Compound, Space group, System, Functional, Cleavage energy [meV/Å²], E − E_VBM of occupied surface states [eV], Unoccupied surface-state position below the conduction band edge [eV], Isotropic part of the surface stress tensor (positive for tension) [N/m]
AsPO4, Pnma, "(100) surface, ending in O (out of PO) over P (out of PO) and 2 O", r2SCAN+rVV10, 66.1, 0.53, 0.22, -0.3